{"formula": "Ca₂RhPdZn", "sg": "Imm2", "xc": "DFT-r2SCAN", "energy above hull [meV/atom]": 0.0, "cohesive energy [eV/atom]": 3.65, "states at Fermi level [per eV per atom]": 0.35, "unenhanced Sommerfeld coefficient [mJ/(mol K²)]": 4.10, "density [g/cm³]": 5.72}
{"formula": "Mg₈Zn₂Al", "sg": "Immm", "xc": "DFT-r2SCAN", "energy above hull [meV/atom]": 38, "cohesive energy [eV/atom]": 1.85, "states at Fermi level [per eV per atom]": 0.31, "unenhanced Sommerfeld coefficient [mJ/(mol K²)]": 8.0, "density [g/cm³]": 2.62}